Calculated properties

crystal, symmetry, theory, result
Ba3Pt2Sn7, Cmmm, DFT-r2SCAN, mean Bader basin volume V_Bader of Ba 26.9 Å3; mean Bader basin volume V_Bader of Pt 28.1 Å3; mean Bader basin volume V_Bader of Sn 29.7 Å3
K3FeSe3, P21/c, r2SCAN+rVV10, mean Bader basin volume V_Bader of K 22.6 Å3; mean Bader basin volume V_Bader of Fe 13.1 Å3; mean Bader basin volume V_Bader of Se 42.7 Å3